DFT results

GGA-PBEsol run on As2Cd2Sr (P-3m1) finished: conventional cell volume (Z = 1) = 125.3 Å³
PET-MAD-S 1.6 (machine-learned potential) run on Ag4Zn (Immm) finished: conventional cell volume (Z = 2) = 167.3 Å³
GGA-PBEsol run on Mo5V (Cmmm) finished: conventional cell volume = 179.0 Å³, number of atoms in the cell = 12, volume per atom = 14.91 Å³
PET-OMat-S (machine-learned potential) run on CSi5Sn6 (Cm) finished: conventional cell volume = 615.6 Å³, number of formula units Z = 2, volume per atom = 25.65 Å³
GGA-PBEsol run on GaNaS2 (I4/mcm) finished: conventional cell volume (Z = 4) = 343.4 Å³
HSE06 run on As3PSe2Te2Zr4 (P1) finished: conventional cell volume (Z = 1) = 253.2 Å³
r²SCAN run on SrCuC (C2/m) finished: conventional cell volume (Z = 4) = 246.6 Å³
SevenNet-l3i5+D3(BJ) (machine-learned potential) run on Br6F3LuY2 (C2/m) finished: conventional cell volume = 665.4 Å³, number of atoms in the cell = 24
GGA-PBEsol run on AsNO (P32) finished: conventional cell volume = 118.5 Å³, number of atoms in the cell = 9, volume per atom = 13.17 Å³
rev-vdW-DF2 run on BiISr (P4/nmm) finished: conventional cell volume = 211.0 Å³, number of atoms in the cell = 6
r²SCAN run on matlockite (ClFPb) (P4/nmm) finished: conventional cell volume = 122.5 Å³, number of formula units Z = 2
GGA-PBE run on Te8VZr (P422) finished: conventional cell volume = 307.1 Å³, number of formula units Z = 1
rMS-RPBEl run on Ge3Mg2 (Pnnm) finished: conventional cell volume (Z = 2) = 211.0 Å³
MACE-MPA-0 (machine-learned potential) run on ZrHfO4 (P21) finished: conventional cell volume = 144.4 Å³, number of atoms in the cell = 12, volume per atom = 12.04 Å³
r²SCAN run on B2Gd3Ni7 (P63/mmc) finished: conventional cell volume = 318.0 Å³, number of atoms in the cell = 24
PET-OMat-S (machine-learned potential) run on FeGaMn2 (F-43m) finished: conventional cell volume (16 atoms) = 190.1 Å³
HSE06 run on Sc3ZnAl2 (P4/mmm) finished: conventional cell volume = 114.4 Å³, number of formula units Z = 1
MACE-MPA-0 (machine-learned potential) run on Ca2TiSnO6 (Pmm2) finished: conventional cell volume = 130.8 Å³, number of formula units Z = 1
r²SCAN run on Ge2LaRh (Immm) finished: conventional cell volume = 655.0 Å³, number of atoms in the cell = 32
GGA-PBEsol run on zinc-blende GaN (F-43m) finished: conventional cell volume = 91.02 Å³, number of atoms in the cell = 8
r2SCAN+rVV10 run on C12H10CdCl2N2O6 (P21/c) finished: conventional cell volume (Z = 2) = 737.9 Å³
r2SCAN+SOC run on L21 AlNbRu2 finished: conventional cell volume (16 atoms) = 233.1 Å³
HISS run on Ga3Al2P2Sb3 (R3m) finished: conventional cell volume (hexagonal axes) = 748.6 Å³, number of formula units Z = 3
optB88-vdW run on Ba3Br2Cl4 (Amm2) finished: conventional cell volume (18 atoms) = 575.2 Å³, volume per atom = 31.96 Å³